Computed values

Calculations on a (103)-oriented surface of tetragonal AgCuAl2S4 (I-42m) with r²SCAN yield a surface energy of 0.6 J/m^2. With GGA-PBEsol, we obtain for monoclinic Y4Ga2O (P21/m) a shear modulus μ of 27 GPa and a Young's modulus (Y) of 72 GPa. Calculations on C15H14N2O6 (P-1) with r2SCAN+rVV10 yield a number of 2p electrons per nitrogen atom in filled states of 2.6 and a N 2p-band center vs. VBM (occupied states) of -6.59 eV. Calculations on SbTeI (C2/m) with r2SCAN+rVV10 yield a shear modulus μ of 10 GPa and a Young's modulus (Y) of 26 GPa. Calculations on orthorhombic Cu3AsSe4 (Pmn21) with r²SCAN yield a plasma frequency of 0.91 eV, an RMS Fermi velocity of 2.07 ×10⁵ m/s, a ρλ of 131 ×10⁻¹⁶ Ω m², a lowest plasma frequency ωp of 0.80 eV, a highest plasma frequency ωp in any direction of 1.06 eV and a ρ0λ along the best axis of 102 ×10⁻¹⁶ Ω m². With r2SCAN+rVV10, we obtain for tetragonal BaCaRh2Si2 (P4mm) a plasma frequency of 2.90 eV, an RMS Fermi velocity of 4.08 ×10⁵ m/s, a ρλ of 25.5 ×10⁻¹⁶ Ω m², a lowest plasma frequency ωp of 2.86 eV, a highest plasma frequency ωp in any direction of 2.92 eV and a ρ0λ along the best axis of 24.8 ×10⁻¹⁶ Ω m². Calculations on orthorhombic TaNbW2B4 (Pmm2) with r²SCAN yield an average net Bader charge per Ta atom of 1.35 e, an average net Bader charge per Nb atom of 1.25 e, an average net Bader charge per W atom of 0.59 e and an average net Bader charge per B atom of -0.94 e. Calculations on BaSb2As (C2/m) with r2SCAN+rVV10 yield an elastic modulus c11 of 60.6 GPa, an elastic modulus c12 of 24.1 GPa, an elastic modulus c13 of 26.0 GPa, an elastic modulus c22 of 62.1 GPa, an elastic modulus c23 of 18.4 GPa and an elastic modulus c33 of 55.8 GPa. Calculations on tetragonal In2BiAs (I-42d) with LDA (remark: without LO-TO splitting) yield a highest phonon wavenumber at q = 0 (without LO–TO splitting) of 215 cm^-1. With r²SCAN, we obtain for orthorhombic BaCuSn4 (Cmcm) a plasma frequency of 4.66 eV, an RMS Fermi velocity of 7.34 ×10⁵ m/s, a ρλ of 17.8 ×10⁻¹⁶ Ω m², a lowest plasma frequency ωp of 4.51 eV, a highest plasma frequency ωp in any direction of 4.80 eV and a ρ0λ along the best axis of 17.1 ×10⁻¹⁶ Ω m². Calculations on holes in Tl3AsO4 (P63) with r2SCAN + spin-orbit coupling yield a (S²σ/τ)_max at room temperature of 12 ×10¹⁰ W/(m K² s), a (S²σ/τ)_max at T = 600 K of 22 ×10¹⁰ W/(m K² s) and a (S²σ/τ)_max at T = 900 K of 30 ×10¹⁰ W/(m K² s). Calculations on a (110)-oriented surface of monoclinic LaY(BO3)2 (P21/c) with r²SCAN yield an E_vac − E_VBM of 6.0 eV.